First-principles data

## Ag₂F₄O₂Ru (space group C2/m, No. 12), (001) surface, O-terminated, with Ag beneath, from the bulk band edges
hybrid DFT (HSE06) results
surface ionization energy: 7.24 eV

## ordered Mg₀.₅Cd₀.₅Te (space group Cm, No. 8), (010) surface, MgCdTe₂-terminated, with MgCdTe₂ beneath, from the bulk band edges
hybrid DFT (HSE06) results
surface ionization energy: 6.06 eV

## cubic boron phosphide, (110) surface
DFT (r2SCAN) results
surface ionization energy: 5.68 eV

## GeInS₅Ta (space group P1̄, No. 2), (11̄1) surface, S-terminated, with 2 S beneath, from the bulk band edges
hybrid DFT (HSE06) results
surface ionization energy: 6.01 eV

## BaF₆Mn₂ (space group P3̄1m, No. 162), (112̄0) surface, terminated by 2 F, with F beneath, from the bulk band edges
hybrid DFT (HSE06) results
surface ionization energy: 6.34 eV

## Br₆K₄Mg (space group R3̄c, No. 167), (112̄0) surface
r²SCAN+rVV10 results
surface ionization energy: 6.05 eV

## As₄BeGe₂Zn (space group I4̄, No. 82), (100) surface, 13.8 Å thick layer
hybrid DFT (HSE06) results
surface ionization energy: 5.46 eV

## silicon pyrophosphate (SiP₂O₇) (space group P6₃/m, No. 176), (0001) surface, terminated by half a plane of Si, with 3 O beneath, from the bulk band edges
DFT (r2SCAN) results
surface ionization energy: 10.11 eV

## AlF3 (space group C2/m), (001) surface
DFT (r2SCAN) results
surface ionization energy: 11.11 eV

## Ca2LaSbO6 (space group P21/c), (10-1) surface, ending in O over O, O and Ca2LaSb, from the bulk band edges
DFT (r2SCAN) results
surface ionization energy: 5.86 eV

## Ca₂O₈Ti₃ (space group C2/m, No. 12), (311̄) surface
DFT (r2SCAN) results
surface ionization energy: 6.91 eV

## CrO₈P₂SrZn (space group P1̄, No. 2), (011̄) surface, terminated by 2 O, with O and Cr beneath, from the bulk band edges
r²SCAN+U results
surface ionization energy: 5.00 eV